Computed values

C14H26MgO20S2 (P-1) was studied in r2SCAN+rVV10, where its me* equals 22.00 m_e.
Within r2SCAN with HSE06 band edges, a native Sc interstitial in ScVO8Se2 (P2_1/c) (remark: further charges may be stable) is found to have an unpaired-electron count n_unp at a net charge of +3 of 0.00 and an unpaired-electron count n_unp at a net charge of 0 of 1.
Within RPBE, Sn4Ni3Th3 (110) (I-43d) (slab: large) is found to have an energy of carbon adsorption with the revised Perdew–Burke–Ernzerhof (RPBE) functional of 2.25 eV, an energy of oxygen adsorption with the revised Perdew–Burke–Ernzerhof (RPBE) functional of -2.05 eV and a RPBE adsorption energy of C relative to that of O of 4.30 eV.
Within derived from HSE06, and from the study of doping limits (r2SCAN, against HSE06's band edges), CaZrN2 (R-3m) is found to have a Fermi energy range ΔEF between the two doping limits of 1.92 eV.